* hexagonal K$_{2}$TiF$_{6}$ (P6$_{3}$mc, #186), conduction electrons: HSE06 + spin-orbit coupling (remark: The electrons are so heavy that they may hop rather than move in bands, which the calculation assumes) highest power factor over relaxation time (300 K) 5.1 ×10¹⁰ W/(m K² s), highest power factor over relaxation time (600 K) 3.4 ×10¹⁰ W/(m K² s), highest power factor over relaxation time (900 K) 2.5 ×10¹⁰ W/(m K² s)
* tetragonal Ba$_{3}$Tb$_{2}$O$_{5}$Cl$_{2}$ (I4/mmm, #139), mobile holes (h⁺): HSE06 highest power factor over relaxation time (300 K) 21 ×10¹⁰ W/(m K² s), highest power factor over relaxation time (600 K) 48 ×10¹⁰ W/(m K² s), highest power factor over relaxation time (900 K) 60 ×10¹⁰ W/(m K² s)
* chalcopyrite MgSiP$_{2}$, conduction electrons: r2SCAN + spin-orbit coupling highest power factor over relaxation time (300 K) 5.9 ×10¹⁰ W/(m K² s), highest power factor over relaxation time (600 K) 21 ×10¹⁰ W/(m K² s), highest power factor over relaxation time (900 K) 40 ×10¹⁰ W/(m K² s)
* tetragonal MgHfPt$_{2}$Sb$_{2}$ (I$\bar{4}$2d, #122), mobile holes (h⁺): HSE06 + spin-orbit coupling highest power factor over relaxation time (300 K) 3.9 ×10¹⁰ W/(m K² s), highest power factor over relaxation time (600 K) 13 ×10¹⁰ W/(m K² s), highest power factor over relaxation time (900 K) 27 ×10¹⁰ W/(m K² s)
* Ca2GeS4 (Pnma), holes: HSE06 + spin-orbit coupling highest power factor over relaxation time (300 K) 13 ×10¹⁰ W/(m K² s), highest power factor over relaxation time (600 K) 20 ×10¹⁰ W/(m K² s)
* Ba2SrS3 (P-3m1), electrons: HSE06 + spin-orbit coupling highest power factor over relaxation time (300 K) 10 ×10¹⁰ W/(m K² s), highest power factor over relaxation time (600 K) 29 ×10¹⁰ W/(m K² s), highest power factor over relaxation time (900 K) 50 ×10¹⁰ W/(m K² s)
* monoclinic Sr$_{4}$LaO(BO$_{3}$)$_{3}$ (Cm, #8), conduction electrons: HSE06 + spin-orbit coupling highest power factor over relaxation time (300 K) 3.1 ×10¹⁰ W/(m K² s), highest power factor over relaxation time (600 K) 8.0 ×10¹⁰ W/(m K² s), highest power factor over relaxation time (900 K) 13 ×10¹⁰ W/(m K² s)
* rhombohedral HgAsP (R3m, #160), conduction electrons: r2SCAN + spin-orbit coupling (remark: The undoped crystal's own electrons and holes change the coefficient by 10 μV/K or more up to 10¹⁸ per cm³ at 600 K and up to 10¹⁹ at 900 K, and the second set's often at heavier doping and lower temperature too. Those values hang on the gap, and on giving electrons and holes the same relaxation time. r2SCAN usually makes a gap too narrow. HSE06 gives these bands a gap of 0.70 eV) highest power factor over relaxation time (with a coefficient of at least 100 microvolt per K, 300 K) 19 ×10¹⁰ W/(m K² s)
* orthorhombic Cu$_{2}$HgGeSe$_{2}$S$_{2}$ (Fmm2, #42), mobile holes (h⁺): r2SCAN + spin-orbit coupling (remark: The undoped crystal's own electrons and holes change the coefficient by 10 μV/K or more up to 10¹⁸ per cm³ at 300 K, up to 10¹⁹ at 600 K and up to 10²⁰ at 900 K, and the second set's often at heavier doping and lower temperature too. Those values, of which some even have their sign reversed, hang on the gap, and on giving electrons and holes the same relaxation time. r2SCAN usually makes a gap too narrow. HSE06 gives these bands a gap of 0.81 eV) highest power factor over relaxation time (300 K) 16 ×10¹⁰ W/(m K² s), highest power factor over relaxation time (600 K) 45 ×10¹⁰ W/(m K² s), highest power factor over relaxation time (900 K) 71 ×10¹⁰ W/(m K² s)
* Rb2Bi2(SeO3)3F2 (Cm), electrons: r2SCAN + spin-orbit coupling highest power factor over relaxation time (300 K) 3.8 ×10¹⁰ W/(m K² s), highest power factor over relaxation time (600 K) 9.7 ×10¹⁰ W/(m K² s), highest power factor over relaxation time (900 K) 14 ×10¹⁰ W/(m K² s)
* monoclinic Al$_{2}$Se$_{3}$ (Cc, #9), mobile holes (h⁺): HSE06 + spin-orbit coupling highest power factor over relaxation time (300 K) 11 ×10¹⁰ W/(m K² s), highest power factor over relaxation time (600 K) 23 ×10¹⁰ W/(m K² s), highest power factor over relaxation time (900 K) 30 ×10¹⁰ W/(m K² s)
* monoclinic K$_{2}$TiS$_{3}$ (C2/c, #15), conduction electrons: r2SCAN + spin-orbit coupling highest power factor over relaxation time (300 K) 18 ×10¹⁰ W/(m K² s), highest power factor over relaxation time (600 K) 25 ×10¹⁰ W/(m K² s), highest power factor over relaxation time (900 K) 28 ×10¹⁰ W/(m K² s)
* orthorhombic Rb$_{2}$P$_{2}$S$_{6}$ (Immm, #71), conduction electrons: HSE06 + spin-orbit coupling highest power factor over relaxation time (300 K) 11 ×10¹⁰ W/(m K² s), highest power factor over relaxation time (600 K) 22 ×10¹⁰ W/(m K² s), highest power factor over relaxation time (900 K) 28 ×10¹⁰ W/(m K² s)
* CsCu3O2 (P-3m1), electrons: r2SCAN + spin-orbit coupling highest power factor over relaxation time (300 K) 14 ×10¹⁰ W/(m K² s), highest power factor over relaxation time (600 K) 38 ×10¹⁰ W/(m K² s), highest power factor over relaxation time (900 K) 57 ×10¹⁰ W/(m K² s)
* LaCuOTe (P4/nmm), holes: HSE06 + spin-orbit coupling highest power factor over relaxation time (300 K) 4.2 ×10¹⁰ W/(m K² s), highest power factor over relaxation time (600 K) 13 ×10¹⁰ W/(m K² s), highest power factor over relaxation time (900 K) 25 ×10¹⁰ W/(m K² s)
* tetragonal KSb$_{4}$F$_{13}$ (I4/m, #87), conduction electrons: r2SCAN + spin-orbit coupling highest power factor over relaxation time (300 K) 10 ×10¹⁰ W/(m K² s), highest power factor over relaxation time (600 K) 17 ×10¹⁰ W/(m K² s), highest power factor over relaxation time (900 K) 21 ×10¹⁰ W/(m K² s)
* orthorhombic FeP$_{4}$ (C222$_{1}$, #20), mobile holes (h⁺): HSE06 + spin-orbit coupling highest power factor over relaxation time (300 K) 12 ×10¹⁰ W/(m K² s), highest power factor over relaxation time (600 K) 33 ×10¹⁰ W/(m K² s), highest power factor over relaxation time (900 K) 52 ×10¹⁰ W/(m K² s)
* monoclinic SrCF (C2/m, #12), conduction electrons: r2SCAN + spin-orbit coupling highest power factor over relaxation time (300 K) 10 ×10¹⁰ W/(m K² s), highest power factor over relaxation time (600 K) 32 ×10¹⁰ W/(m K² s), highest power factor over relaxation time (900 K) 55 ×10¹⁰ W/(m K² s)
* orthorhombic Ba$_{3}$SiS$_{5}$ (Pnma, #62), conduction electrons: HSE06 + spin-orbit coupling highest power factor over relaxation time (with a coefficient of at least 100 microvolt per K, 300 K) 8.2 ×10¹⁰ W/(m K² s)
* SrTiF6 (Fm-3m), electrons: HSE06 + spin-orbit coupling (remark: The electrons are so heavy that they may hop rather than move in bands, which the calculation assumes) highest power factor over relaxation time (300 K) 17 ×10¹⁰ W/(m K² s), highest power factor over relaxation time (600 K) 12 ×10¹⁰ W/(m K² s), highest power factor over relaxation time (900 K) 8.8 ×10¹⁰ W/(m K² s)
* rhombohedral CuRhS$_{2}$ (R$\bar{3}$m, #166), conduction electrons: HSE06 + spin-orbit coupling highest power factor over relaxation time (with a coefficient of at least 100 microvolt per K, 600 K) 50 ×10¹⁰ W/(m K² s)
* trigonal Sr$_{10}$(PO$_{4}$)$_{6}$S (P$\bar{3}$, #147), conduction electrons: r2SCAN + spin-orbit coupling highest power factor over relaxation time (300 K) 3.9 ×10¹⁰ W/(m K² s), highest power factor over relaxation time (600 K) 9.8 ×10¹⁰ W/(m K² s), highest power factor over relaxation time (900 K) 14 ×10¹⁰ W/(m K² s)
* tetragonal PdS, mobile holes (h⁺): r2SCAN + spin-orbit coupling (remark: The undoped crystal's own electrons and holes change the coefficient by 10 μV/K or more up to 10¹⁹ per cm³ at 300 K, up to 10²⁰ at 600 K and up to 10²¹ at 900 K, and the second set's often at heavier doping and lower temperature too. Those values, of which some even have their sign reversed, hang on the gap, and on giving electrons and holes the same relaxation time. r2SCAN usually makes a gap too narrow. HSE06 gives these bands a gap of 0.87 eV) highest power factor over relaxation time (300 K) 23 ×10¹⁰ W/(m K² s), highest power factor over relaxation time (600 K) 34 ×10¹⁰ W/(m K² s), highest power factor over relaxation time (900 K) 28 ×10¹⁰ W/(m K² s)
* tetragonal Ba$_{3}$In$_{2}$O$_{5}$F$_{2}$ (I4/mmm, #139), mobile holes (h⁺): r2SCAN + spin-orbit coupling highest power factor over relaxation time (300 K) 10 ×10¹⁰ W/(m K² s), highest power factor over relaxation time (600 K) 19 ×10¹⁰ W/(m K² s), highest power factor over relaxation time (900 K) 27 ×10¹⁰ W/(m K² s)
* monoclinic ordered Ba$_{0.5}$Sr$_{0.5}$As$_{3}$ (Cm, #8), conduction electrons: HSE06 + spin-orbit coupling highest power factor over relaxation time (300 K) 8.9 ×10¹⁰ W/(m K² s), highest power factor over relaxation time (600 K) 27 ×10¹⁰ W/(m K² s), highest power factor over relaxation time (900 K) 51 ×10¹⁰ W/(m K² s)
* orthorhombic SrAl$_{2}$SiO$_{3}$N$_{2}$ (P2$_{1}$2$_{1}$2$_{1}$, #19), conduction electrons: HSE06 + spin-orbit coupling highest power factor over relaxation time (600 K) 7.2 ×10¹⁰ W/(m K² s), highest power factor over relaxation time (900 K) 13 ×10¹⁰ W/(m K² s)
* monoclinic As$_{2}$TeSe$_{2}$ (C2/m, #12), conduction electrons: HSE06 + spin-orbit coupling highest power factor over relaxation time (300 K) 8.2 ×10¹⁰ W/(m K² s), highest power factor over relaxation time (600 K) 26 ×10¹⁰ W/(m K² s), highest power factor over relaxation time (900 K) 48 ×10¹⁰ W/(m K² s)
* defect chalcopyrite CdGa$_{2}$Te$_{4}$ (I$\bar{4}$, #82), mobile holes (h⁺): r2SCAN + spin-orbit coupling highest power factor over relaxation time (300 K) 6.2 ×10¹⁰ W/(m K² s), highest power factor over relaxation time (600 K) 20 ×10¹⁰ W/(m K² s), highest power factor over relaxation time (900 K) 36 ×10¹⁰ W/(m K² s)
* monoclinic MgSn$_{2}$F$_{6}$ (P2$_{1}$/c, #14), conduction electrons: r2SCAN + spin-orbit coupling highest power factor over relaxation time (300 K) 8.6 ×10¹⁰ W/(m K² s), highest power factor over relaxation time (600 K) 23 ×10¹⁰ W/(m K² s), highest power factor over relaxation time (900 K) 34 ×10¹⁰ W/(m K² s)
* SrY2S4 (Cmcm), electrons: HSE06 + spin-orbit coupling highest power factor over relaxation time (300 K) 4.1 ×10¹⁰ W/(m K² s), highest power factor over relaxation time (600 K) 11 ×10¹⁰ W/(m K² s), highest power factor over relaxation time (900 K) 20 ×10¹⁰ W/(m K² s)
* tetragonal Ag$_{3}$CrO$_{4}$Cl (P4/nmm, #129), conduction electrons: HSE06 + spin-orbit coupling highest power factor over relaxation time (300 K) 9.8 ×10¹⁰ W/(m K² s), highest power factor over relaxation time (600 K) 21 ×10¹⁰ W/(m K² s), highest power factor over relaxation time (900 K) 29 ×10¹⁰ W/(m K² s)
* tetragonal ordered Mg$_{0.75}$Cd$_{0.25}$Te (P$\bar{4}$m2, #115), conduction electrons: r2SCAN + spin-orbit coupling highest power factor over relaxation time (300 K) 1.7 ×10¹⁰ W/(m K² s), highest power factor over relaxation time (600 K) 8.3 ×10¹⁰ W/(m K² s), highest power factor over relaxation time (900 K) 24 ×10¹⁰ W/(m K² s)